Computed values

Q: What does r2SCAN give for monoclinic Bi2 In1 O6 Rh1 (space group No. 14)?
A: The formation energy is -1.29 eV/atom.

Task: estimate the r2SCAN result for CaNbIr (space group P4/nmm).
Answer: unscreened free-electron (Drude) plasma energy 3.97 eV, smallest eigenvalue of the unscreened plasma frequency tensor 1.92 eV, position of the lowest plasmon resonance 13.11 eV, solar absorptance of an opaque sample 55 %, VLT (10 nm film) 35 % and spectral extent of optical hyperbolicity 0.00 eV

Q: What does r²SCAN+U, at the ground state's structure give for cubic Cs2 H6 K1 Lu1 (space group No. 225)?
A: The estimated EC − E_5d(Ce³⁺) is 1.03 eV.

Task: estimate the r²SCAN shifted to the HSE06 gap+SOC result for orthorhombic Ba2 Bi2 Mg1 (space group No. 72).
Answer: long-wavelength refractive index 3.29, electronic contribution to the dielectric constant 10.9, index of refraction at 589 nm 3.51, Δn (long-wavelength limit) 0.168, birefringence (λ = 589 nm) 0.364 and lowest photon energy with direct absorption coefficient α_dir ≥ 1 μm⁻¹ 0.98 eV

Q: What does r2SCAN give for orthorhombic La3 Si3 Zn2 (space group No. 63)?
A: The 450 nm reflectance is 44 %, the 550 nm reflectance is 45 %, the 633 nm reflectance is 47 % and the 650 nm reflectance is 48 %.

Task: estimate the HSE06 result for cubic Ru4 Sn1 Ta2 Zn1 (space group No. 227).
Answer: net magnetic moment μ 0.00 μB per atom

Q: What does r2SCAN give for orthorhombic Hf3 Rh5 (space group No. 65)?
A: The density of states at the Fermi level is 0.42 per eV per atom.

Q: What does MACE-MPA-0 (machine-learned potential) give for NaBiTi2O6 (space group Imm2)?
A: The formation energy is -2.56 eV/atom.

Task: estimate the r²SCAN+rVV10 result for tetragonal Ga2 Ge1 Se1 (space group No. 122).
Answer: mass per unit volume 5.15 g cm⁻³, energy relative to competing phases -1 meV per atom and atomization energy per atom 3.55 eV/atom

Q: What does r²SCAN+rVV10 give for cubic Br6 Li1 P1 Rb2 (space group No. 225)?
A: The formation energy is -1.26 eV/atom.

Task: estimate the r2SCAN result for crystalline Mo3WC4 on amorphous Al2O3 with 4.5 O/nm² between them (remark: a learned potential made the glass).
Answer: vacuum work function of the separated metal slab 5.327 eV

Task: estimate the r2SCAN result for a cubic Gd1 Mg3(111) slab (space group No. 225) (terminated by a half layer of Mg over Mg and Gd).
Answer: shift of the outer Mg atoms toward the vacuum, relative to the slab midplane -0.29 Å